Calculated properties

rhombohedral NdOF, electron carriers | r²SCAN with spin–orbit coupling | thermopower at 900 K for a doping level of 1e+18 cm⁻³: -742 uV/K | thermopower at 900 K for a doping level of 1e+19 cm⁻³: -543 uV/K | thermopower at 900 K for a doping level of 1e+20 cm⁻³: -345 uV/K | thermopower at 900 K for a doping level of 1e+21 cm⁻³: -148 uV/K
BaAg2SiSe2S2 (C2, monoclinic) | r²SCAN with spin–orbit coupling | VB spin splitting: 0.00 meV | linear-in-k valence-band spin-splitting parameter: 0.07 eV Å | spin splitting Δ_CB: 0.00 meV
Ba2PaP3 (C2/m, monoclinic) | r²SCAN+rVV10 | energy above the convex hull: 0.0 meV per atom | cohesive energy E_c: 5.03 eV/atom | theoretical density: 5.58 g/cm³ | E_form (SOC): -1.381 eV/atom
L12 ScAl3 (Pm-3m), at 600 K | r2SCAN | median heat-carrier MFP: 13 nm | v_median of heat-carrying phonons: 3.8 km s⁻¹ | median phonon scattering time for heat-carrying modes: 3.8 ps
PtCu2Ga (P4/mmm, tetragonal) | PBEsol | average DOS within approximately ±0.2 eV of the Fermi level: 0.421 states/eV per atom | average v_F: 6.316 10⁵ m/s | arithmetic mean of the Voigt and Reuss shear moduli: 57.71 GPa | Young's modulus (Voigt–Reuss–Hill average): 156.8 GPa | second-order elastic constant C11: 240.9 GPa | second-order elastic constant C12: 174.0 GPa
BaNi2S4 (P21/m, monoclinic), electron carriers | HSE06 with spin–orbit coupling | thermopower at 600 K for a doping level of 1e+18 cm⁻³: -650 uV/K | thermopower at 600 K for a doping level of 1e+19 cm⁻³: -452 uV/K | thermopower at 600 K for a doping level of 1e+20 cm⁻³: -258 uV/K | thermopower at 600 K for a doping level of 1e+21 cm⁻³: -94 uV/K
TaWSi (Pnma) | r2SCAN | spectral reflectance R(λ) at 450 nm: 51 % | spectral reflectance R(λ) at 550 nm: 51 % | spectral reflectance R(λ) at 633 nm: 53 % | spectral reflectance R(λ) at 650 nm: 53 %
Ti4PbC3 (R-3m, rhombohedral) | r2SCAN | theoretical density: 7.04 g/cm³ | cohesive energy E_c: 6.38 eV/atom | density of states at the Fermi level: 0.416 per eV per atom
TaMoPd10 (C2/m, monoclinic) | mBEEF | average DOS within approximately ±0.4 eV of the Fermi level: 0.678 states/eV per atom
Sm2Fe15Al2N3 (R-3m, rhombohedral) | r2SCAN (remark: 4f moments left out) | net magnetization: 1.7 Bohr magnetons per atom
HgxCd1−xTe (x = 0.5)/MgTe interface, strained to CdTe (110) | HSE06 with spin–orbit coupling | electron barrier from Hg0.5Cd0.5Te into MgTe: 1.552 eV | hole barrier from Hg0.5Cd0.5Te into MgTe: 0.914 eV | calculated E_g(Hg0.5Cd0.5Te): 0.426 eV | calculated E_g(MgTe): 2.891 eV
RuMo2S4 (P-1, triclinic), (1 0 0) face, top layer S, then MoS | r2SCAN | E_surf: 0.4 J m⁻²